r2SCAN meta-GGA gives ZrAl4GeO10 (#38) a unit cell volume of 335.8 Å³ and a number of formula units Z of 2.